Ba2NiPtO6 in P-3m1 was studied in r2SCAN+U, where its static dielectric constant equals 32.6. CsMnP in P4/nmm was studied in r2SCAN+rVV10 and HSE06, where its static dielectric constant equals 10.3. Within r2SCAN, double perovskite Ba2ErSbO6 is found to have a static dielectric constant of 20.5. wurtzite-stannite MgCu2SiS4 (-1.2% isotropic strain within the (010) plane) was studied in PBEsol, where its static dielectric constant equals 8.9. SrCaNI in P-3m1 was studied in PBEsol, where its static dielectric constant equals 15.4. Within r2SCAN, RbLiSnCl6 in P312 (at 3 GPa) is found to have a static dielectric constant of 5.7. Within r2SCAN, MgCd2S3 in P-3m1 (+4.5% isotropic strain within the (0001) plane) is found to have a static dielectric constant of 35.4. Within r2SCAN+U and HSE06, TlMnF4·H2O in C2/c is found to have a static dielectric constant of 10.7. Within r2SCAN, dipotassium selenide (K2Se) in Fdd2 is found to have a static dielectric constant of 6.9. MgB2Se4 in I4/m was studied in r2SCAN, where its static dielectric constant equals 9.4. Within PBEsol, ordered Na0.25Li0.75Cl0.5I0.5 in C2 is found to have a static dielectric constant of 5.2. Within r2SCAN, KSrAsO4·8H2O in I4_1md is found to have a static dielectric constant of 5.0. LiHfPtIn in F-43m was studied in PBEsol, where its static dielectric constant equals 24.1. Within PBEsol, LiNbRhTl in F-43m (remark: doubtful) is found to have a static dielectric constant of 40.9. Within PBEsol+U, FeNbTe3 in P2_1/m is found to have a static dielectric constant of 30.5. Within r2SCAN+U and HSE06, MnFe(PO4)2 in Pmn2_1 is found to have a static dielectric constant of 9.6. Gd3GaO6 in Cmc2_1 was studied in r2SCAN, with HSE06's ε∞, where its static dielectric constant equals 14.5. As measured, Gd0.3Ga0.1O0.6 (alloy) has a static permittivity of 20.8 (film, stack on GaAs including 1 nm Ga2O3 template layer, quasi-static C-V). lithium orthomolybdate (Li2MoO4) in R-3 was studied in RPBE, where its static dielectric constant equals 5.8. Measurements on it find a static permittivity of 5.61 (rhombohedral, ceramic, microwave frequency, 95.7% dense, cold sintered). Within r2SCAN+U, with HSE06's ε∞, Gd2Mo2O7 in I4_1/a is found to have a static dielectric constant of 29.6. ZnIr2Se4 in Fd-3m was studied in r2SCAN, where its static dielectric constant equals 13.6. Within r2SCAN, ordered Sc0.5Ga0.25Al0.25N in I-4 (ε_[110] = -1.5%, uniaxial) is found to have a static dielectric constant of 11.0. Within LDA, wurtzite MgTe in P63mc (-3% uniaxial strain along [11-20], other dimensions held) is found to have a static dielectric constant of 7.7. Experiment gives unstrained MgTe (β, wurtzite, P63mc) a static permittivity of 6.1. pyrochlore lutetium dititanate was studied in r2SCAN, where its static dielectric constant equals 278.0. HgGa4As4S in R3m was studied in r2SCAN, where its static dielectric constant equals 15.1.